Computed values

DFT (LDA) run on CrVTiN₃ in P3m1, No. 156 (remark: not the ground state) finished: electronic density of states near the Fermi level (within about 0.2 eV) = 0.700 states/eV per atom, spin polarisation of the electronic states near the Fermi level = 13.46 %, largest local spin magnetic moment μ_spin = 1.692 μ_B
DFT-r2SCAN run on Y₃Ag₈ in C2/m, No. 12 finished: occupation n_4d per Y atom = 2.3, band center ε_4d − E_F of occupied Y states = -2.38 eV, occupation n_4d per Ag atom = 9.8, band center ε_4d − E_F of occupied Ag states = -5.17 eV
r²SCAN+rVV10 run on a-Sn₀.₇₈Ga₀.₁₃Zn₀.₀₉O₁.₈₅ (remark: a learned potential made the glass) finished: k_min(300 K) in the Cahill-Pohl model = 0.99 W m-1 K-1, κ_min (Cahill-Pohl, high-T limit) = 1.1 W m-1 K-1, longitudinal sound velocity = 5.36 km/s, v_T = 2.75 km/s
DFT-r2SCAN run on FeNi₄Ir₂ in C2/m, No. 12 finished: shear modulus μ = 105 GPa, Young's modulus E = 275 GPa, Poisson's coefficient ν = 0.31, mass per unit volume = 13.4 g/cm^3, hydrostatic bulk modulus = 236 GPa, elastic anisotropy (universal index) = 0.81